{"compound": "Fm-3m Cs2PtCl6(111) on P-3m1 PtS2(0001)", "method": "r²SCAN+rVV10 with HSE06 band edges", "valence band discontinuity ΔEv (positive if higher in Cs2PtCl6) [eV]": -1.66, "conduction band discontinuity ΔEc (positive if higher in Cs2PtCl6) [eV]": 0.29}
{"compound": "monoclinic Rh2Pd4Pt5", "space_group": "C2/m", "method": "r²SCAN", "on-site magnetic moment m_Rh [μ_B]": 1.25}
{"compound": "cotunnite-type calcium fluoride", "system": "substitutional sodium on the calcium site (Na_Ca)", "method": "r²SCAN with HSE06 band edges", "remark": "further charges may be stable", "charge-state transition level (0/−) referenced to the VBM [eV]": 2.53, "charge-state transition level (0/−) under the CBM [eV]": 7.49}
{"compound": "orthorhombic rhodium(III) sulfide (Rh2S3)", "space_group": "Pbcn", "method": "r²SCAN", "crystal density [g/cc]": 6.36, "E_hull (compound itself excluded from the hull) [meV per atom]": -23, "cohesive energy Ec [eV atom⁻¹]": 4.56, "measured": "density = 6.4 g/cm³ (orthorhombic), cohesive energy = 4.61 eV per atom"}
{"compound": "monoclinic FeZrO4", "space_group": "C2/c", "method": "r²SCAN+U", "volume [Å³ per atom]": 10}
{"compound": "PtIn6Si2O9", "space_group": "Fm-3m", "method": "r²SCAN", "electron band mass [mₑ]": 0.40}
{"compound": "La2PtPdP2", "space_group": "P-6m2", "method": "PET-OMat-S (machine-learned potential)", "Voigt–Reuss–Hill shear modulus [GPa]": 42.00, "isotropic Young's modulus in the Voigt–Reuss–Hill (VRH) scheme [GPa]": 111.4, "elastic constant C11 [GPa]": 184.8, "elastic constant C12 [GPa]": 95.15, "elastic constant C13 [GPa]": 69.75, "elastic constant C33 [GPa]": 139.3}
{"compound": "trigonal Na6Mn2AlO3F7", "space_group": "P3m1", "method": "r²SCAN+U", "volume [Å³ per atom]": 12}
{"compound": "monoclinic MgPd3B", "space_group": "Cc", "method": "r²SCAN", "lightness (L*)": 76, "CIE a*": 2, "b* (CIELAB color)": 2, "C* (CIELAB color)": 3}
{"compound": "orthorhombic La3Mg3In8", "space_group": "Immm", "method": "r²SCAN", "TCR at room temperature [% per K]": 0.35, "ρ(77 K) [μΩ·cm]": 9.6, "lowest 8 nm nanowire resistivity among the three axes at room temperature [μΩ·cm]": 58, "current-weighted electron mean free path at room temperature [nm]": 7.0, "τ_Drude (300 K) [fs]": 12, "electronic part of the thermal conductivity at room temperature derived from the electrical resistivity via the W–F law [W m⁻¹ K⁻¹]": 16}
{"compound": "monoclinic Tb2DyYN4", "space_group": "P2/m", "method": "r²SCAN", "E(VB) − E(VB−1) [eV]": 0.00}
{"compound": "rhombohedral cesium iodate (CsIO3)", "space_group": "R3m", "method": "r²SCAN", "5p orbital population per Cs atom (occupied states)": 6.0, "occupied Cs 5p band centre relative to the VBM [eV]": -6.14, "5p orbital population per I atom (occupied states)": 2.3, "occupied I 5p band centre relative to the VBM [eV]": -4.78, "2p orbital population per O atom (occupied states)": 5.0, "occupied O 2p band centre relative to the VBM [eV]": -1.97}
{"compound": "orthorhombic CdBe2Se3", "space_group": "Fdd2", "method": "r²SCAN", "energy above the hull (EAH) [meV per atom]": 52, "cohesive energy Ec [eV atom⁻¹]": 3.54, "crystal density [g/cc]": 4.96}
{"compound": "rhombohedral ZnIn4P4S", "space_group": "R3m", "system": "at T = 300 K", "method": "r²SCAN+rVV10", "lattice heat conductivity [W m⁻¹ K⁻¹]": 12, "κ_lat without phonon-isotope scattering [W m⁻¹ K⁻¹]": 12, "lattice thermal conductivity κL for 100 nm grains [W m⁻¹ K⁻¹]": 5.0, "thermal diffusivity of the lattice [mm²/s]": 7.8, "ρc_v [MJ/(m³ K)]": 1.53, "specific-heat-weighted anharmonic phonon linewidth in percent of frequency": 1.5}
{"compound": "Cr(SeO3)F", "space_group": "P-1", "system": "at 600 K", "method": "r²SCAN+U", "lattice heat conductivity [W m⁻¹ K⁻¹]": 4.2, "κ_lat without phonon-isotope scattering [W m⁻¹ K⁻¹]": 4.2, "lattice thermal conductivity κL for 100 nm grains [W m⁻¹ K⁻¹]": 3.3, "thermal diffusivity of the lattice [mm²/s]": 1.4, "ρc_v [MJ/(m³ K)]": 3.11, "specific-heat-weighted anharmonic phonon linewidth in percent of frequency": 3.6}
{"compound": "tetragonal Ni2AuIn", "space_group": "P4/mmm", "method": "r²SCAN", "ε1 at 633 nm": -4.0, "ε″(633 nm)": 16}
{"compound": "PbPuO5", "space_group": "C2/c", "method": "r²SCAN", "magnetic moment [μ_B/atom]": 0.0}
{"compound": "monoclinic C5H4AgF3N2O3S", "space_group": "C2/c", "method": "r²SCAN+rVV10", "electron effective mass along [010] [mₑ]": 2.9, "effective mass of electrons along the ab-plane normal [mₑ]": 21}
{"compound": "rhombohedral RbPt2Te3", "space_group": "R-3m", "method": "r²SCAN+rVV10", "dE_g/dP [meV/GPa]": -101, "calculated band gap volume deformation potential [eV]": 2.47, "calculated change in the smallest direct energy gap per unit volumetric strain [eV]": 2.47, "incompressibility K [GPa]": 24.4}
{"compound": "tetragonal HfPdCu", "space_group": "I4mm", "system": "under biaxial strain of -1.5% in the (110) plane", "method": "HSE", "calculated band-gap energy [eV]": 0.0}
{"compound": "Nb2VB4", "space_group": "Immm", "method": "r²SCAN", "ε1 at 633 nm": 4.2, "ε″(633 nm)": 19}
{"compound": "rhombohedral YRhH6", "space_group": "R-3m", "method": "r²SCAN", "conduction-band effective mass parallel to the ab plane [mₑ]": 0.54, "electron effective mass along c [mₑ]": 0.56}
{"compound": "tetragonal Mg14CoFeO16", "space_group": "P4/mmm", "method": "r²SCAN+U", "density-of-states mass of conduction electrons [mₑ]": 20, "effective density of states in the conduction band at room temperature [cm⁻³]": 2.3e+21, "spacing of the two lowest conduction bands in the spin channel of the CBM [eV]": 0.92, "hole DOS effective mass [mₑ]": 23, "effective DOS Nv (T = 300 K) [cm⁻³]": 2.7e+21, "E(VB) − E(VB−1) in the spin channel of the valence-band maximum [eV]": 0.90}
{"compound": "tetragonal CrHfNbO6", "space_group": "P42nm", "method": "r²SCAN+U", "E(VB) − E(VB−1) in the spin channel of the valence-band maximum [eV]": 0.00}
{"compound": "8H-zinc sulphide", "system": "substitutional lithium on the zinc site (Li_Zn), on the 2b lattice site, (x, y, z) = (1/3, 2/3, 0.12)", "method": "DD-RSH-CAM", "remark": "further charges may be stable", "charge-state transition level (+/0) referenced to the VBM [eV]": 0.46, "charge-state transition level (+/0) under the CBM [eV]": 3.64, "charge-state transition level (0/−) referenced to the VBM [eV]": 0.61, "charge-state transition level (0/−) under the CBM [eV]": 3.49, "measured": "ZnS (phase not stated): defect level above the valence band = 150 meV, or 0.15 eV (for Li, acceptor)"}
{"compound": "Rb2HfSi3O9", "space_group": "P63/m", "method": "r²SCAN+rVV10", "compression modulus [GPa]": 76}
{"compound": "trigonal Mg2Ga2Se5", "space_group": "P-3m1", "method": "HSE06+SOC", "undoped electrical conductivity over relaxation time at 900 K [×10¹⁸ per Ω m s]": 0.0023}
{"compound": "tetragonal Y3Fe2Au", "space_group": "P4/mmm", "method": "PBEsol+SOC", "remark": "doubtful: the cell's symmetry or starting geometry may have kept it from a lower structure", "electronic DOS in a window of about ±0.2 eV centered on the Fermi energy [states/eV per atom]": 0.942, "maximum spin magnetic moment on a single atom [μ_B]": 2.133}
{"compound": "α-potassium holmium double tungstate", "method": "r²SCAN", "ε(0)": 13}
{"compound": "orthorhombic CeRh2Si", "space_group": "Cmcm", "method": "r²SCAN", "enthalpy of formation [eV atom⁻¹]": -1.1}
{"compound": "HfTi3Zn8", "space_group": "P3m1", "method": "r²SCAN", "⟨V_Bader⟩(Hf) [Å³]": 16.3, "⟨V_Bader⟩(Ti) [Å³]": 12.9, "⟨V_Bader⟩(Zn) [Å³]": 15.8}
{"compound": "low cordierite Mg2Al4Si5O18", "system": "substitutional lithium on the magnesium site (Li_Mg)", "method": "HSE", "remark": "further charges may be stable", "charge-state transition level (0/−) referenced to the VBM [eV]": 0.72, "charge-state transition level (0/−) under the CBM [eV]": 6.00}